Computed values

PBEsol, at the ground state's structure gives Rb2GdScO4 [P-31m] (site: Gd1) an estimated depth of the Ce³⁺ 5d level below the conduction band edge of 0.43 eV.